Q: What does r2SCAN+U give for Cu2NiTeO6 (I212121)?
A: The μ_0M_s is 0.11 T.

Measurements on FeCo2Si (L21, Fm-3m) find a saturation magnetisation of 1.508 T.
Q: What does DFT (r2SCAN) give for FeCo<sub>2</sub>Si (#123)?
A: The μ_0M_s is 1.55 T and the spin polarization at the Fermi level is 25 %.